Simulation summary

When monoclinic TaVC (No. 11) is calculated with r²SCAN, the total magnetic moment per formula unit is 0.00 μB.
When SrAg2Al5 (Immm) is calculated with r²SCAN, the magnetic moment is 0.00 μB per formula unit.
We ran r²SCAN on CaCu5-type YCu5 and found that its magnetic moment per formula unit is 0.00 μB.
When trigonal BaMg2Sb2 (No. 164) is calculated with r2SCAN+rVV10, the magnetic moment per formula unit is 0.00 μB.